First-principles data

r2SCAN+rVV10 gives Rb2NaIrCl6 [P-3m1] an energy above the ground-state hull of 0.0 meV atom⁻¹, a cohesive energy (E_coh) of 3.52 eV/atom, a calculated density of 3.70 g/cm³ and a formation energy per atom including spin-orbit coupling of -1.697 eV/atom.
r2SCAN meta-GGA gives Rb3CrH6 [Fm-3m] an energy above the ground-state hull of 0.0 meV atom⁻¹, a cohesive energy (E_coh) of 2.25 eV/atom and a calculated density of 3.04 g/cm³.
r2SCAN+rVV10 gives Te2Br [Pnma] an energy above the ground-state hull of 0.0 meV atom⁻¹, a cohesive energy (E_coh) of 2.35 eV/atom, a calculated density of 5.56 g/cm³ and a formation energy per atom including spin-orbit coupling of -0.183 eV/atom. Experimentally, it has a density of 5.8 g/cm³ (single crystal, X-ray density, X-ray diffraction). Experimentally, Te2Br (phase not stated) has a formation enthalpy of -48.2 kJ/mol, or -0.167 eV/atom (298 K, e.m.f. of galvanic cells).
r2SCAN meta-GGA gives tetragonal YOF an energy above the ground-state hull of 17 meV atom⁻¹, a cohesive energy (E_coh) of 6.81 eV/atom and a calculated density of 5.14 g/cm³. Experiment gives YOF (rhombohedral, R-3m) a density of 5.23 g/cm³ (powder, X-ray density, X-ray diffraction).
r2SCAN meta-GGA predicts that In(SeO3)(OH) [P-1] has an energy above the ground-state hull of 0.0 meV atom⁻¹, a cohesive energy (E_coh) of 3.92 eV/atom and a calculated density of 4.71 g/cm³.
r2SCAN meta-GGA gives CsVO2(SO4) [Pbcm] an energy above the ground-state hull of 0.0 meV atom⁻¹, a cohesive energy (E_coh) of 4.92 eV/atom and a calculated density of 3.52 g/cm³.
r2SCAN+rVV10 gives BaZnOTe [P6_3mc] an energy above the ground-state hull of 48 meV atom⁻¹, a cohesive energy (E_coh) of 4.16 eV/atom, a calculated density of 5.67 g/cm³ and a formation energy per atom including spin-orbit coupling of -1.837 eV/atom.
r2SCAN meta-GGA predicts that GaTi4Se4S4 [F-43m] has an energy above the ground-state hull of 11 meV atom⁻¹, a cohesive energy (E_coh) of 4.70 eV/atom and a calculated density of 4.21 g/cm³.
r2SCAN+rVV10 predicts that RbSiTe3 [P-1] has an energy above the ground-state hull of 13 meV atom⁻¹, a cohesive energy (E_coh) of 3.15 eV/atom, a calculated density of 4.50 g/cm³ and a formation energy per atom including spin-orbit coupling of -0.515 eV/atom.
r2SCAN+rVV10 gives Cd2Zn2Te3Se [C2] an energy above the ground-state hull of 23 meV atom⁻¹, a cohesive energy (E_coh) of 2.61 eV/atom, a calculated density of 5.73 g/cm³ and a formation energy per atom including spin-orbit coupling of -0.569 eV/atom.
r2SCAN+U predicts that Ag2CuF6 [P2_1/c] has an energy above the ground-state hull of 57 meV atom⁻¹ and a calculated density of 4.94 g/cm³.
r2SCAN+rVV10 predicts that Sr6Br7Cl5 [Amm2] has an energy above the ground-state hull of 99 meV atom⁻¹, a cohesive energy (E_coh) of 4.15 eV/atom and a calculated density of 3.23 g/cm³.
r2SCAN+U predicts that RbNp2Cl11 [Ibam] has an energy above the ground-state hull of 64 meV atom⁻¹ and a calculated density of 3.02 g/cm³.
r2SCAN meta-GGA gives NaYP2S6 [P-1] an energy above the ground-state hull of 0.0 meV atom⁻¹, a cohesive energy (E_coh) of 4.06 eV/atom and a calculated density of 2.68 g/cm³.
r2SCAN+U predicts that Li3Mn2Cr2O8 [P-1] has an energy above the ground-state hull of 32 meV atom⁻¹ and a calculated density of 4.29 g/cm³.
r2SCAN+rVV10 predicts that RbNaPbSe2 [C2/m] has an energy above the ground-state hull of 87 meV atom⁻¹, a cohesive energy (E_coh) of 3.06 eV/atom, a calculated density of 4.39 g/cm³ and a formation energy per atom including spin-orbit coupling of -0.932 eV/atom.
r2SCAN+rVV10 gives C32H20N4 [P-1] an energy above the ground-state hull of 232 meV atom⁻¹, a cohesive energy (E_coh) of 5.50 eV/atom and a calculated density of 1.36 g/cm³.
r2SCAN+U+rVV10 gives CsBiVI6 [P312] an energy above the ground-state hull of 65 meV atom⁻¹, a calculated density of 4.46 g/cm³ and a formation energy per atom including spin-orbit coupling of -0.798 eV/atom.
r2SCAN meta-GGA gives Li3Pu2Cl8 [P-1] an energy above the ground-state hull of 58 meV atom⁻¹, a cohesive energy (E_coh) of 3.89 eV/atom, a calculated density of 4.20 g/cm³ and a formation energy per atom including spin-orbit coupling of -2.187 eV/atom.
r2SCAN+rVV10 predicts that C14H20N2O2S [P-1] has an energy above the ground-state hull of 253 meV atom⁻¹, a cohesive energy (E_coh) of 4.52 eV/atom and a calculated density of 1.31 g/cm³.
r2SCAN+rVV10 predicts that Na4La3YTe8 [R-3m] has an energy above the ground-state hull of 5 meV atom⁻¹, a cohesive energy (E_coh) of 4.22 eV/atom, a calculated density of 5.03 g/cm³ and a formation energy per atom including spin-orbit coupling of -1.617 eV/atom.
r2SCAN+U gives CrAm2SbO7 [Imma] an energy above the ground-state hull of 0.0 meV atom⁻¹, a calculated density of 9.19 g/cm³ and a formation energy per atom including spin-orbit coupling of -2.695 eV/atom.
r2SCAN meta-GGA predicts that Rb2SrThO4 [P2/m] has an energy above the ground-state hull of 0.0 meV atom⁻¹, a cohesive energy (E_coh) of 5.38 eV/atom, a calculated density of 5.90 g/cm³ and a formation energy per atom including spin-orbit coupling of -2.807 eV/atom.
r2SCAN+U predicts that Mn3Cr2O8 [C2/m] has an energy above the ground-state hull of 56 meV atom⁻¹ and a calculated density of 4.85 g/cm³.